Calculated properties

When tetragonal Ti2GaAl2 intermetallic [P4/m] is calculated with r2SCAN, the Vzz(Ti) is -3.35 ×10²¹ V/m², the Ti quadrupolar asymmetry parameter ηQ is 0.59, the unsigned quadrupole coupling constant (QCC) of Ti is 20.0 MHz, the position of the highest-frequency peak in the titanium NQR spectrum is 4.13 MHz, the Vzz(Al) is 2.22 ×10²¹ V/m² and the Al quadrupolar asymmetry parameter ηQ is 0.64.
We ran r2SCAN+rVV10 on triclinic C22H44N2O4 [P-1] and found that its Vzz(N) is -8.67 ×10²¹ V/m², its N quadrupolar asymmetry parameter ηQ is 0.27, its unsigned quadrupole coupling constant (QCC) of N is 4.28 MHz and its position of the highest-frequency peak in the nitrogen NQR spectrum is 3.50 MHz.